{"compound": "güggenite (Cu2MgO3)", "system": "compare: mixture", "method": "LDA against the same mixture relaxed again", "energy in LDA above the mixture of its competing phases [meV per atom]": 56}
{"compound": "NiRuF6", "space_group": "R-3", "method": "r2SCAN+U", "largest spin moment within a sphere [μB]": 1.73}
{"compound": "Zr6NbZn5", "space_group": "Immm", "method": "DFT-r2SCAN", "resistivity times mean free path along worst axis [×10⁻¹⁶ Ω m²]": 19.8}
{"compound": "ScGa2", "space_group": "P6/mmm", "method": "DFT-r2SCAN", "interband ε2 (0.5 eV)": 12, "interband ε2 (0.75 eV)": 21, "interband ε2 (1 eV)": 31, "interband ε2 (1.25 eV)": 31, "interband ε2 (1.5 eV)": 27, "interband ε2 (2 eV)": 23}
{"compound": "Hf2TiNi2Pd2As4", "space_group": "Pm", "method": "DFT-r2SCAN", "mean on site force constant (Hf) [N/m]": 163, "mean on site force constant (Ti) [N/m]": 140, "mean on site force constant (Ni) [N/m]": 131, "mean on site force constant (Pd) [N/m]": 117, "mean on site force constant (As) [N/m]": 176}
{"compound": "Magnéli phase Ti5O9", "method": "r2SCAN+U", "electrons per atom (filled shells, Ti 3d)": 2.0, "band centre from the valence band top (filled shells, Ti 3d) [eV]": -4.95, "electrons per atom (filled shells, O 2p)": 4.9, "band centre from the valence band top (filled shells, O 2p) [eV]": -5.06}
{"compound": "WMoO4", "space_group": "P-1", "method": "DFT-r2SCAN", "volume [Å³ per atom]": 11}
{"compound": "Li5Fe2(CO3)2(PO4)2", "space_group": "P1", "method": "r2SCAN+U", "Neel temperature [K]": 8.6, "mean field temperature [K]": 33, "Curie Weiss temperature [K]": -25}
{"compound": "YPd8Ag2", "space_group": "C2/m", "method": "DFT-r2SCAN", "field gradient Vzz (Y) [×10²¹ V/m²]": 0.96, "field gradient's asymmetry (Y)": 0.42, "field gradient Vzz (Ag) [×10²¹ V/m²]": -0.87, "field gradient's asymmetry (Ag)": 0.32}
{"compound": "SrCaAu4", "space_group": "Immm", "method": "DFT-r2SCAN", "mean Bader charge (Sr) [e]": 1.46, "mean Bader charge (Ca) [e]": 1.47, "mean Bader charge (Au) [e]": -0.73}
{"compound": "hexagonal Tc(0001)/orthorhombic Cd2GeAs4(100) stack", "method": "r2SCAN+rVV10", "shortest distance across [Å]": 2.44, "interface dipole [eV]": -0.35}
{"compound": "Hf2S3Se", "space_group": "P-3m1", "system": "sheet, 2 layers", "method": "r2SCAN+D3(BJ)", "cleavage energy [J/m²]": 0.3}
{"compound": "Cd2TeSe", "space_group": "P-4m2", "method": "G0W0 from r2SCAN, with spin-orbit coupling where it matters, averaged at 300 K, over all directions", "mean hole mass by G0W0 [mₑ]": 0.507}
{"compound": "Ru2Ni3Cu2 (11-20) surface", "space_group": "R3m", "system": "3.9 Å film", "method": "DFT-PBEsol", "calculated band gap [eV]": 0.0}
{"compound": "HfZrCu2Ga2", "space_group": "P-6m2", "method": "DFT-HSE06", "calculated band gap [eV]": 0.0}
{"compound": "Ca2Pd2In", "space_group": "Immm", "method": "SCAN+rVV10", "remark": "doubtful: it includes the strain energy of another functional's geometry", "formation energy [eV per atom]": -0.8}
{"compound": "Sr2MgI6", "space_group": "C2/m", "method": "r2SCAN+rVV10", "exfoliation energy [meV/Å²]": 9.5, "exfoliation energy [meV/atom]": 56, "exfoliation energy from a better stacking [meV/Å²]": 10.0, "layer ionisation energy [eV]": 7.01}
{"compound": "In2VTe4", "space_group": "P-3m1", "method": "r2SCAN+rVV10", "bulk over shear modulus": 1.90, "longitudinal sound speed [km/s]": 2.96, "transverse sound speed [km/s]": 1.64, "mean sound speed [km/s]": 1.83, "Debye temperature [K]": 170, "minimum lattice thermal conductivity [W/(m K)]": 0.34}
{"compound": "GdCuO3", "space_group": "R-3c", "method": "r2SCAN+U", "density [g/cm³]": 8.21, "energy above competing phases [meV/atom]": 85}
{"compound": "sinoite (Si2N2O)", "system": "P_{Si}-H_{i} associate", "method": "DFT-r2SCAN", "metastable transition level above valence band (+1/0) [eV]": 1.20, "metastable transition level above valence band (0/-1) [eV]": 4.82, "metastable transition level above valence band (-1/-2) [eV]": 4.26}
{"compound": "Rh7Pt2", "space_group": "P-31m", "method": "PBEsol+DMFT", "largest lasting moment of a d shell in the paramagnet [μB]": 0.160, "largest instantaneous moment of a d shell [μB]": 1.318, "mass enhancement of the quasiparticles": 1.205}
{"compound": "CaYCuTeSe2", "space_group": "Cmcm", "system": "Vac_{Se}, in the growth that favours it most", "method": "r2SCAN+rVV10 with HSE06 band edges", "remark": "further charges may be stable", "formation energy with Fermi level at valence band top (charge +2) [eV]": 1.87, "formation energy with Fermi level at valence band top (charge +1) [eV]": 2.30, "formation energy with Fermi level at valence band top (charge 0) [eV]": 2.85}
{"compound": "PdAu2", "space_group": "C2/m", "method": "DFT-r2SCAN", "field gradient Vzz (Pd) [×10²¹ V/m²]": 0.40, "quadrupole coupling size (Pd) [MHz]": 6.41, "highest NQR line (Pd) [MHz]": 1.90}
{"compound": "amorphous Hf84Mg16 oxide", "method": "r2SCAN+rVV10", "remark": "a learned potential made the glass", "harmonic heat capacity (500 K) [J/(g K)]": 0.345, "harmonic heat capacity (600 K) [J/(g K)]": 0.357}
{"compound": "F-43m InP(100) on I-42d CdSnP2(100), fit 2", "method": "r2SCAN+rVV10", "shortest distance across [Å]": 2.49}
{"compound": "MgZrNi4", "space_group": "F-43m", "method": "EAM (force field)", "bulk modulus [GPa]": 144}
{"compound": "tetragonal CuGaS2(101)/palmierite-type Ba3V2O8(01-12) stack", "method": "r2SCAN+rVV10", "work of separation [J/m²]": 0.824, "shortest distance across [Å]": 1.86, "interface dipole [eV]": 1.88}
{"compound": "amorphous Ge27Sb25Te48", "method": "r2SCAN+D3", "remark": "a learned potential made the glass", "calculated gap without tail states [eV]": 0.91}
{"compound": "C17H15CuNO4", "space_group": "P-1", "method": "r2SCAN+rVV10 shifted to the HSE06 gap", "refractive index at long wavelengths": 1.75, "electronic permittivity": 3.07, "refractive index at 589 nm": 1.80, "birefringence at long wavelengths": 0.385, "birefringence at 589 nm": 0.430, "Abbe number": 24}
{"compound": "CdFeC2O6", "space_group": "R-3", "system": "spins alternating (0001) planes", "method": "DFT-HSE06", "remark": "doubtful: it includes the strain energy of another functional's geometry", "energy relative to the ferromagnetic start [meV per Fe atom]": -1.49}
{"compound": "Zr2Nb", "space_group": "C2/m", "method": "DFT-r2SCAN", "elastic constant (C44) [GPa]": 30.0, "elastic constant (C55) [GPa]": 35.5, "elastic constant (C66) [GPa]": 38.5, "elastic constant (C15) [GPa]": 0.7, "elastic constant (C25) [GPa]": -1.3, "elastic constant (C35) [GPa]": -3.3}
{"compound": "C12H10F13IN2S", "space_group": "P-1", "method": "r2SCAN+rVV10", "field gradient Vzz (S) [×10²¹ V/m²]": -25.9, "field gradient's asymmetry (S)": 0.74, "quadrupole coupling size (S) [MHz]": 43.5, "highest NQR line (S) [MHz]": 23.6, "field gradient Vzz (I) [×10²¹ V/m²]": 5.96, "field gradient's asymmetry (I)": 0.58}